Computed values

Task: estimate the r²SCAN+rVV10 result for C8H6O5Zn in Pca21.
Answer: nearest neighbours (H–O) 0.98 Å, nearest neighbours (H–C) 1.08 Å, nearest neighbours (C–O) 1.27 Å, nearest neighbours (C–C) 1.39 Å and nearest neighbours (Zn–O) 1.95 Å

Q: What does r²SCAN give for Li2TlF5 in Cmcm?
A: The nearest neighbours (Li–F) is 1.90 Å and the nearest neighbours (Tl–F) is 2.12 Å.

Q: What does r²SCAN give for Sn3AlIr2Ca2 in Cm?
A: The nearest neighbours (Ir–Al) is 2.57 Å, the nearest neighbours (Ir–Sn) is 2.67 Å and the nearest neighbours (Ca–Ir) is 2.94 Å.

Task: estimate the r²SCAN result for ScGa2AlS6 in C2/c.
Answer: nearest neighbours (Ga–S) 2.25 Å, nearest neighbours (Al–S) 2.37 Å and nearest neighbours (Sc–S) 2.51 Å

Q: What does r²SCAN give for Mg9La2Sr in R-3m?
A: The nearest neighbours (Mg–Mg) is 3.08 Å, the nearest neighbours (Sr–Mg) is 3.59 Å and the nearest neighbours (La–Mg) is 3.60 Å.

Task: estimate the r²SCAN result for Hf2ZrPd4As4 in Pm.
Answer: nearest neighbours (Pd–As) 2.47 Å, nearest neighbours (Hf–As) 2.63 Å and nearest neighbours (Zr–As) 2.77 Å

Task: estimate the r²SCAN+rVV10 result for SnCe3K3Se8 in R-3m.
Answer: nearest neighbours (Sn–Se) 2.81 Å, nearest neighbours (Ce–Se) 2.95 Å and nearest neighbours (K–Se) 3.29 Å

Task: estimate the r²SCAN result for scheelite LuLiF4.
Answer: nearest neighbours (Li–F) 1.88 Å and nearest neighbours (Lu–F) 2.20 Å

Q: What does r²SCAN+rVV10 give for HgBi2F12 in P-1?
A: The nearest neighbours (Bi–F) is 1.96 Å and the nearest neighbours (Hg–F) is 2.27 Å.

Task: estimate the r²SCAN result for NbNaF5 in C2/c.
Answer: nearest neighbours (Nb–F) 1.91 Å and nearest neighbours (Na–F) 2.25 Å

Task: estimate the r²SCAN result for CdPbTeO6 in P-31c.
Answer: nearest neighbours (Te–O) 1.94 Å, nearest neighbours (Pb–O) 2.17 Å and nearest neighbours (Cd–O) 2.34 Å

Task: estimate the r²SCAN+rVV10 result for C18H11IN2O in P-1.
Answer: nearest neighbours (C–H) 1.08 Å, nearest neighbours (C–O) 1.24 Å, nearest neighbours (C–N) 1.32 Å, nearest neighbours (C–C) 1.37 Å and nearest neighbours (C–I) 2.07 Å